Calculated properties

At the MACE-MPA-0 (machine-learned potential) level, B2Ga2N3Sb (R3m) shows a conventional cell volume (hexagonal axes) of 276.3 Å³, a number of atoms in the cell of 24 and a volume per atom of 11.51 Å³. According to r2SCANh, Al7O32TcW8 (Cm) has a conventional cell volume of 957.1 Å³, a number of atoms in the cell of 96 and a volume per atom of 9.970 Å³. At the r²SCAN level, cubic Laves phase Co2Lu shows a conventional cell volume of 350.9 Å³, a number of formula units Z of 8 and a volume per atom of 14.62 Å³. According to SevenNet-l3i5 (machine-learned potential), antifluorite copper(I) selenide has a conventional cell volume of 196.2 Å³, a number of atoms in the cell of 12 and a volume per atom of 16.35 Å³. According to r²SCAN, Br7N8NbSTi7 (P4mm) has a conventional cell volume (Z = 1) of 519.4 Å³. According to PET-OMat-S (machine-learned potential), FeGeRuZn (I4/mmm) has a conventional cell volume (Z = 4) of 212.4 Å³ and a volume per atom of 13.27 Å³. At the rVV10 level, In2Pb2Po2S3 (P-3m1) shows a conventional cell volume of 263.8 Å³, a number of atoms in the cell of 9 and a volume per atom of 29.31 Å³. At the GFN1-xTB (tight binding) level, AlAs3Ga5P3 (Pm) shows a conventional cell volume (Z = 1) of 274.7 Å³. According to r2SCAN+rVV10, Co2RuSb4 (C2/m) has a conventional cell volume of 256.3 Å³ and a number of atoms in the cell of 14. At the MACE-MPA-0 (machine-learned potential) level, S4SnZr (Imma) shows a conventional cell volume of 582.2 Å³ and a number of atoms in the cell of 24. According to r2SCAN+rVV10, B2O6PdZn (P2_1/c) has a conventional cell volume (40 atoms) of 362.8 Å³. According to PET-OMat-S (machine-learned potential), Ge4Ni3Pt (R3) has a conventional cell volume (hexagonal axes, Z = 3) of 338.0 Å³. At the r²SCAN level, MgN2Zr (P3m1) shows a conventional cell volume (Z = 1) of 50.76 Å³. According to GGA-PBE, niobium nitride (P6_3mc) has a conventional cell volume of 52.89 Å³ and a number of formula units Z of 2. At the PBE+U level, F7KMnRb2 (P4/mbm) shows a conventional cell volume (Z = 2) of 395.3 Å³. At the SevenNet-l3i5 (machine-learned potential) level, CoEuZn3 (Pm-3m) shows a conventional cell volume (Z = 1) of 99.21 Å³. At the HSE12 level, N6TaTi2Zr3 (P-3m1) shows a conventional cell volume of 128.8 Å³ and a number of atoms in the cell of 12. According to GGA-PBEsol, CaSrSn2O6 (P4/mmm) has a conventional cell volume of 132.2 Å³ and a number of formula units Z of 1. According to PET-MAD-S 1.6 (machine-learned potential), α-ThSi2-type lanthanum digermanide (I4_1/amd) has a conventional cell volume (Z = 4) of 282.8 Å³ and a volume per atom of 23.56 Å³. According to r²SCAN, AsAu2InSe4 (I-4) has a conventional cell volume of 440.8 Å³ and a number of atoms in the cell of 16. According to r2SCAN+rVV10, Cl8InNaPu2 (P2/m) has a conventional cell volume of 360.6 Å³ and a number of atoms in the cell of 12. According to r2SCAN+rVV10, O3SnTl (R-3) has a conventional cell volume (hexagonal axes) of 440.4 Å³ and a number of atoms in the cell of 30. According to PET-OMAD-S (machine-learned potential), AsIn2N (Cm) has a conventional cell volume of 501.9 Å³ and a number of atoms in the cell of 24. At the SevenNet-l3i5 (machine-learned potential) level, In3La2SSe5Y (P1) shows a conventional cell volume of 375.5 Å³ and a number of formula units Z of 1.